Calculated properties

Within PBE+U, rhombohedral Ca6V3FeO12 in #155 is found to have a unit-cell volume (hexagonal axes, Z = 3) of 808.5 Å³.
Within r2SCAN, hexagonal LaZnGa in #194 is found to have a volume of the conventional unit cell of 140.8 Å³ and a number of formula units Z of 2.
Within r2SCAN, monoclinic YCuOS in #4 is found to have a unit cell volume (16 atoms) of 325.8 Å³.
Mn3Ta5 in P4/mmm was studied in r2SCAN, where its cell volume equals 121.6 Å³, its number of atoms in the cell equals 8 and its volume per atom equals 15.20 Å³.